DFT results

Mg2 Se4 Sn1 (Pnma, no. 62)
functional: r²SCAN
static dielectric constant: 11.4

I1 Na2 O6 Sc1 (R$\bar{3}$, no. 148)
functional: r²SCAN
E$_{f}$: -1.81 eV/atom

Al1 Cs1 I4 (P2$_{1}$/c, no. 14)
functional: HSE
mean atomic volume: 54.3 Å³ per atom

As2 Fe2 Li1 Zn1 (P4mm, no. 99), uniaxial strain ∥ [001]: +2%, transverse dimensions constant
functional: GGA-PBE
frequency of the lowest Γ-point optical mode (negative values denote imaginary frequencies): 111.3 cm⁻¹